First-principles data

Formula, Space group, Method, V/N [Å^3/atom]
monoclinic La3Au8Ga3 intermetallic, C2/m, r2SCAN meta-GGA, 21.1